Formula & Symmetry & Method & Result \\
\hline
Sc2GaAlO6 & R3 & GGA-PBEsol & volume of the unit cell (hexagonal axes) 306.0 Å³; number of formula units Z 3; volume per atom 10.20 Å³ \\
CsPbCl3 & R-3c, No. 167 & PBEsol+D3(BJ) & volume of the unit cell (hexagonal axes) 991.9 Å³; number of atoms in the cell 30 \\